rVV10 gives C12H12N2S2 (P-1) a conventional cell volume (28 atoms) of 284.8 Å³.

rigid-ion Morse (force field) gives LiNbO3-type ZnSnO3 (R3c) a conventional cell volume (hexagonal axes) of 330.8 Å³, a number of formula units Z of 6 and a volume per atom of 11.03 Å³.

DFT-LDA gives LaRu2B2 (Fddd) a conventional cell volume of 581.7 Å³ and a number of formula units Z of 8.

HSE06 hybrid DFT predicts that La2YScO6 (P-6m2) has a conventional cell volume of 195.1 Å³ and a number of formula units Z of 1.

r2SCAN meta-GGA gives Li2PtAl (F-43m) a conventional cell volume (Z = 4) of 217.3 Å³ and a volume per atom of 13.58 Å³.

r2SCAN meta-GGA predicts that InRuO4 (P21/c) has a conventional cell volume of 278.4 Å³ and a number of formula units Z of 4.

PET-OMat-S (machine-learned potential) predicts that CoCu (C2/m) has a conventional cell volume (Z = 6) of 136.3 Å³.

GGA-PBEsol gives Au4CoSn2S7 (C2) (remark: not the ground state) a conventional cell volume (28 atoms) of 640.8 Å³ and a volume per atom of 22.88 Å³.

r2SCAN meta-GGA predicts that BiNiSe (Pmn2_1) has a conventional cell volume (6 atoms) of 124.8 Å³.

GGA-PBEsol predicts that Ba2SiO4 (Fddd) has a conventional cell volume (Z = 8) of 959.6 Å³.

PET-OMAD-S (machine-learned potential) gives γ-TiCu (P4/nmm) a conventional cell volume (4 atoms) of 55.27 Å³ and a volume per atom of 13.82 Å³.

DFT-LDA gives SnCdO2 (P4mm) (remark: doubtful: it relaxed to a cell whose proportions differ from the given one's by over 8%) a conventional cell volume of 63.15 Å³ and a number of atoms in the cell of 4.

MACE-MPA-0 (machine-learned potential) predicts that PdFe3CuNi2 (P1) has a conventional cell volume (7 atoms) of 86.16 Å³.

r2SCAN meta-GGA gives AgNiIn2 (P3m1) a conventional cell volume (Z = 1) of 76.73 Å³.

r2SCAN meta-GGA gives Ti2Co4ZnAl (P4/mmm) a conventional cell volume (Z = 1) of 95.89 Å³.

MACE-MPA-0 (machine-learned potential) predicts that HfTa2N3 (P-3m1) has a conventional cell volume (6 atoms) of 66.95 Å³ and a volume per atom of 11.16 Å³.

r2SCAN meta-GGA predicts that Mg4Ag5Al (P4/mmm) has a conventional cell volume of 176.0 Å³ and a number of atoms in the cell of 10.

r2SCAN meta-GGA predicts that CrFeCo4 (P-1) (remark: doubtful: the cells may be in different spin or electronic states, so their differences needn't come from the stated change) has a conventional cell volume of 134.5 Å³, a number of formula units Z of 2 and a volume per atom of 11.21 Å³.

SevenNet-0 (machine-learned potential) gives ordered Hf0.5Zr0.5O2 (Pc) a conventional cell volume (12 atoms) of 138.0 Å³.

SevenNet-l3i5 (machine-learned potential) predicts that NiSi (C2/c) has a conventional cell volume of 182.7 Å³ and a number of formula units Z of 8.

GGA-PBEsol gives spinel CuCr2Se4 a conventional cell volume of 1069 Å³ and a number of formula units Z of 8.

PET-OMat-S (machine-learned potential) predicts that ordered Hf0.5Zr0.5Se2 (I-4m2) has a conventional cell volume of 325.6 Å³ and a number of atoms in the cell of 12.

r2SCAN meta-GGA gives KMnCrF6 (F-43m) a conventional cell volume (Z = 4) of 513.4 Å³.

r2SCAN meta-GGA gives NdFeGe2 (P2_1/m) a conventional cell volume of 154.2 Å³ and a number of formula units Z of 2.